DFT results

HSE06 run on Na4SiO4 in P-1, no. 2 finished: theoretical E_g = 5.04 eV
r2SCAN run on Y-Pd compound Y2Pd3 in Cmce, no. 64 finished: shortest Pd–Pd bond length = 2.67 angstrom, shortest Y–Pd distance = 2.84 angstrom
r2SCAN run on Ag-Zn-Ga compound Ag3Zn4Ga2 in P3m1, no. 156 finished: partial DOS of Ag 4d states at E_F per eV and Ag atom = 0.043, partial DOS of Zn 3d states at E_F per eV and Zn atom = 0.006, partial DOS of Ga 4s states at E_F per eV and Ga atom = 0.10, partial DOS of Ga 4p states at E_F per eV and Ga atom = 0.32
r2SCAN+U run on manganese vanadium fluoride (MnVF6) in P-1, no. 2 finished: mean Bader charge on manganese atoms = 1.73 e, mean Bader charge on vanadium atoms = 2.45 e, mean Bader charge on fluorine atoms = -0.70 e
r2SCAN run on Ti-Nb-Ir compound Ti5NbIr6 in Immm, no. 71 (remark: metallic, and in good metals electrons carry most of the heat) finished: bulk/shear modulus ratio = 2.52, longitudinal sound velocity = 5.28 km s⁻¹, transverse speed of sound = 2.69 km s⁻¹, Debye velocity = 3.01 km s⁻¹, Debye temperature θ_D = 364 K, minimum lattice contribution to the thermal conductivity = 0.98 W/m-K
HSE06 run on GaGeBi2 in Fm-3m, no. 225 finished: volume = 25.4 Å^3/atom
HSE06 run on Mg3BeZn2S6 in Cm finished: theoretical min. direct gap = 4.260 eV
r2SCAN run on Sc-Ru-Zn compound ScRuZn2 in I4/mmm, no. 139 finished: imaginary part of the interband dielectric function at 3 eV = 33, imaginary part of the interband dielectric function at 5 eV = 7.2
r2SCAN run on ordered AgGa0.25Al1.75 in P-3m1, no. 164 finished: per-atom electron population of the occupied Al(3p) states = 2.2, occupied Al 3p band center relative to the Fermi level = -4.32 eV
vdW-DF-C09 run on platinum tantalum niobium telluride (PtTaNbTe6) in Cm, no. 8 finished: DOS near E_F (about ±0.4 eV) = 0.312 states/eV per atom
r2SCAN+rVV10 run on CsPmSnS3 in P21/m finished: mean Bader charge on cesium atoms = 0.82 e, mean Bader charge on promethium atoms = 1.94 e, mean Bader charge on tin atoms = 0.87 e, mean Bader charge on sulfur atoms = -1.21 e
r2SCAN run on Ba2ZnSn in P21/m finished: modulus of rigidity = 14.0 GPa, modulus of elasticity = 35.1 GPa, Poisson's ratio ν = 0.26, ρ = 4.97 g cm⁻³, bulk modulus of elasticity = 23.8 GPa, elastic anisotropy (universal index) = 0.57
HSE06 run on MnH6S4O16 in P21/c, no. 14 finished: largest unsigned sphere-projected magnetic moment among manganese sites = 4.27 Bohr magnetons
PET-OMat-S (machine-learned potential) run on Mg2Zr2Zn in I4/mmm, (101) surface, 9.3 Å film finished: E_surf = 1.36 J m-2
r2SCAN run on IrZnAsO6 in P-31c, no. 163, for T = 300 K finished: cubic anharmonic force as a percentage of the harmonic force at classical thermal displacements = 12, percentage contribution of four-phonon processes to the scattering of heat-carrying phonons = 10, percentage of κ_lat carried by phonon coherences = 4
r2SCAN+rVV10 run on rubidium lanthanum bismuth telluride (Rb3La2BiTe6) in C2/m, no. 12 finished: theoretical spin-orbit-corrected direct band-gap energy = 1.73 eV
PBEsol run on scandium antimonide (ScSb2) in P4/nmm, no. 129 finished: B_0 = 73 GPa
r2SCAN+rVV10 run on sodium calcium thulium sulfide (NaCaTmS3) in Imm2, no. 44 finished: ρ = 4.19 g cm⁻³, energy above the convex hull of competing phases = 24 meV atom⁻¹
r2SCAN run on Y6As5Se in C2/m, no. 12 finished: stiffness coefficient c44 = 71.0 GPa, stiffness coefficient c55 = 70.3 GPa, stiffness coefficient c66 = 57.8 GPa, stiffness coefficient c15 = -17.5 GPa, stiffness coefficient c25 = 18.5 GPa, stiffness coefficient c35 = 0.5 GPa
HSE06 run on zinc aluminum silicide (ZnAl4Si) in I41/amd, no. 141 finished: theoretical E_g = 0.00 eV
PBEsol run on Ni3AuSn2 in P6/mmm finished: frequency of the lowest Γ-point optical mode (negative values denote imaginary frequencies) = 34.68 cm⁻¹, phonon-limited in-plane resistivity ρ_ab at 300 K = 15.43 micro-ohm cm, phonon-limited resistivity along the c axis at 300 K = 6.067 micro-ohm cm, e-ph coupling constant = 0.165, electronic mean free path at T = 300 K = 15.76 nm
r2SCAN run on Y-Sc-Pd compound YSc5Pd6 in Cmmm, no. 65 finished: partial DOS of Y 4d states at E_F per eV and Y atom = 0.63, partial DOS of Sc 3d states at E_F per eV and Sc atom = 0.70, partial DOS of Pd 4d states at E_F per eV and Pd atom = 0.18
r2SCAN with HSE06 band edges run on Ca9CdO10 in C2/m, Co on Cd's site (remark: further charges may be stable) finished: E_ZPL (electron capture, initial charge +1) = 3.52 eV, Franck–Condon relaxation energy on electron trapping by the +1 charge state = 1.28 eV, mean phonon energy ħω for electron capture at q = +1 = 50 meV, lower bound on the HR factor for electron capture at charge +1 = 25.4, classical activation energy for non-radiative electron capture by a centre of charge +1 = 0.98 eV, emission peak energy for radiative electron capture in charge state +1 = 2.24 eV
r2SCAN + SOC run on Zr-Fe-Co compound Zr2FeCo6 in C2/m, no. 12 finished: spin-only saturation magnetization μ₀M_s = 1.06 T